First-principles data

Formula; Symmetry; Theory; Result
PuRb4O4; C2/m, monoclinic; r2SCAN+rVV10; maximum spin moment within an atomic sphere 2.70 μ_B
Pt3SrGe; P4/nmm, tetragonal; r2SCAN meta-GGA; "CIELAB lightness 83; CIELAB a* -1; b* (CIELAB color) 4; CIELAB chroma 5"